Simulation summary

Crystal & Space group & System & Method & Result \\
\hline
BiPbFr & Imm2 & - & r2SCAN+rVV10 & occupation n_6s per Pb atom 1.8; Pb 6s-band center vs. VBM (occupied states) -7.77 eV; occupation n_6p per Pb atom 2.5; Pb 6p-band center vs. VBM (occupied states) -1.59 eV; occupation n_6s per Bi atom 1.8; Bi 6s-band center vs. VBM (occupied states) -10.37 eV \\
CuAgSb2Se4 & C2 & - & HSE06 & calculated bandgap energy 0.3 eV \\
Zr3Y4O12 & P1 & at 300 K & r²SCAN & κph 3.2 W m-1 K-1; isotope-pure lattice thermal conductivity (LTC) 3.2 W m-1 K-1; lattice thermal conductivity including grain-boundary scattering (100 nm grains) 2.4 W m-1 K-1; thermal diffusivity due to phonons 1.3 mm²/s; constant-volume heat capacity 2.48 MJ/(m³ K); mode-heat-capacity-weighted average anharmonic linewidth as a percentage of frequency 3.1 \\
Sn2Ni3Sb & Cmcm & (110) slab, 5.9 Å film & LDA & DOS within ~0.2 eV of EF 0.620 states/eV per atom \\